Computed values

Within SevenNet-l3i5 (machine-learned potential), K2PdS3 (C2/m) is found to have a GH of 11.44 GPa, an isotropic Young's modulus in the Voigt–Reuss–Hill (VRH) scheme of 31.45 GPa, a highest Γ-point phonon frequency of the simulation cell of 274.6 cm⁻¹, a VRH Poisson's ratio of 0.375, an aggregate compressional wave velocity VP of 4.207 km s⁻¹ and a speed of sound (shear waves, polycrystal) of 1.881 km s⁻¹.

Within MACE-MPA-0 (machine-learned potential), Sr2CuSi (R3m) is found to have a GH of 13.73 GPa, an isotropic Young's modulus in the Voigt–Reuss–Hill (VRH) scheme of 35.02 GPa, a c11 of 64.37 GPa, a c12 of 14.30 GPa, a c13 of 13.05 GPa and a c33 of 34.67 GPa.

Within PET-OMat-S (machine-learned potential), CaTiPt2Ge (I-4m2) is found to have a GH of 25.74 GPa, an isotropic Young's modulus in the Voigt–Reuss–Hill (VRH) scheme of 71.54 GPa, a c11 of 116.5 GPa, a c12 of 97.17 GPa, a c13 of 96.74 GPa and a c33 of 180.2 GPa.

ScLaAl2O6 (P-3m1) was studied in SevenNet-l3i5+D3(BJ) (machine-learned potential), where its GH equals 64.12 GPa, its isotropic Young's modulus in the Voigt–Reuss–Hill (VRH) scheme equals 170.1 GPa, its c11 equals 202.8 GPa, its c12 equals 114.8 GPa, its c13 equals 149.3 GPa and its c33 equals 277.8 GPa.

FeGe (Pm-3m) was studied in DFT-r2SCAN, where its GH equals 49.56 GPa, its isotropic Young's modulus in the Voigt–Reuss–Hill (VRH) scheme equals 137.8 GPa, its c11 equals 381.0 GPa, its c12 equals 123.0 GPa, its c44 equals 22.73 GPa and its speed of sound (shear waves, polycrystal) equals 2.329 km s⁻¹.

Ti8CuAgZn2 (I4/mmm) was studied in PET-OMat-S (machine-learned potential), where its GH equals 46.97 GPa, its isotropic Young's modulus in the Voigt–Reuss–Hill (VRH) scheme equals 122.8 GPa, its highest Γ-point phonon frequency of the simulation cell equals 278.9 cm⁻¹, its E_mix (ref. Ti4AgZn and Ti4CuZn, both P4/mmm) equals 12.20 meV atom⁻¹, its VRH Poisson's ratio equals 0.307 and its aggregate compressional wave velocity VP equals 5.397 km s⁻¹.

Within MACE-MPA-0 (machine-learned potential), Li3Lu2ScTe6 (P-31m) is found to have a GH of 20.82 GPa, an isotropic Young's modulus in the Voigt–Reuss–Hill (VRH) scheme of 51.47 GPa, a highest Γ-point phonon frequency of the simulation cell of 251.3 cm⁻¹, an E_mix (ref. LiLuTe2 and LiScTe2, both P-3m1) of 0.788 meV atom⁻¹, a VRH Poisson's ratio of 0.236 and an aggregate compressional wave velocity VP of 3.160 km s⁻¹.

Ti4CrAlN2 (P-6m2) was studied in MACE-MPA-0 (machine-learned potential), where its GH equals 92.30 GPa, its isotropic Young's modulus in the Voigt–Reuss–Hill (VRH) scheme equals 230.7 GPa, its c11 equals 287.7 GPa, its c12 equals 112.3 GPa, its c13 equals 77.21 GPa and its c33 equals 276.9 GPa.

Gd2Co2Si5Ge (Amm2) was studied in MACE-MPA-0 (machine-learned potential), where its GH equals 70.38 GPa, its isotropic Young's modulus in the Voigt–Reuss–Hill (VRH) scheme equals 178.1 GPa, its highest Γ-point phonon frequency of the simulation cell equals 408.0 cm⁻¹, its E_mix (ref. GdCoSi3 and GdCoGe3, both I4mm) equals 7.795 meV atom⁻¹, its VRH Poisson's ratio equals 0.265 and its aggregate compressional wave velocity VP equals 5.789 km s⁻¹.

Within PET-OMAD-S (machine-learned potential), LaWO4 (C2/c) is found to have a GH of 31.28 GPa, an isotropic Young's modulus in the Voigt–Reuss–Hill (VRH) scheme of 86.31 GPa, a highest Γ-point phonon frequency of the simulation cell of 764.3 cm⁻¹, a VRH Poisson's ratio of 0.380, an aggregate compressional wave velocity VP of 4.544 km s⁻¹ and a speed of sound (shear waves, polycrystal) of 2.001 km s⁻¹.

Pt3RuNi4 (Pmm2) was studied in DFT-r2SCAN (remark: doubtful), where its GH equals 92.95 GPa, its isotropic Young's modulus in the Voigt–Reuss–Hill (VRH) scheme equals 245.5 GPa, its VRH Poisson's ratio equals 0.321, its aggregate compressional wave velocity VP equals 4.881 km s⁻¹, its speed of sound (shear waves, polycrystal) equals 2.507 km s⁻¹ and its Debye temperature from elastic constants equals 356.2 K.

Ba2SnPb3Te6 (Cm) was studied in PET-MAD-S 1.6 (machine-learned potential), where its GH equals 20.36 GPa, its isotropic Young's modulus in the Voigt–Reuss–Hill (VRH) scheme equals 51.53 GPa, its highest Γ-point phonon frequency of the simulation cell equals 123.3 cm⁻¹, its E_mix (ref. BaPb2Te3 and BaSn2Te3, both P-3m1) equals 1.448 meV atom⁻¹, its VRH Poisson's ratio equals 0.266 and its aggregate compressional wave velocity VP equals 3.108 km s⁻¹.

Within PET-OMat-S (machine-learned potential), B2Ga2Al3Sb7 (R3m) is found to have a GH of 30.68 GPa, an isotropic Young's modulus in the Voigt–Reuss–Hill (VRH) scheme of 77.25 GPa, a c11 of 93.03 GPa, a c12 of 31.13 GPa, a c13 of 28.80 GPa and a c33 of 119.7 GPa.

Within PET-OMat-S (machine-learned potential), Mo2RhCu5 (Amm2) is found to have a GH of 44.16 GPa, an isotropic Young's modulus in the Voigt–Reuss–Hill (VRH) scheme of 122.2 GPa, a VRH Poisson's ratio of 0.384, an aggregate compressional wave velocity VP of 4.934 km s⁻¹, a speed of sound (shear waves, polycrystal) of 2.143 km s⁻¹ and a Debye temperature from elastic constants of 304.8 K.

Within DFT-PBEsol, Cd5ZnSe3Te3 (P3m1) is found to have a GH of 15.20 GPa, an isotropic Young's modulus in the Voigt–Reuss–Hill (VRH) scheme of 41.17 GPa, a c11 of 67.98 GPa, a c12 of 38.04 GPa and a c13 of 32.42 GPa.

Ca2V2O7 (C2/m) was studied in PET-OMAD-S (machine-learned potential), where its GH equals 28.95 GPa, its isotropic Young's modulus in the Voigt–Reuss–Hill (VRH) scheme equals 77.00 GPa, its VRH Poisson's ratio equals 0.330, its aggregate compressional wave velocity VP equals 6.111 km s⁻¹, its speed of sound (shear waves, polycrystal) equals 3.081 km s⁻¹ and its Debye temperature from elastic constants equals 421.3 K.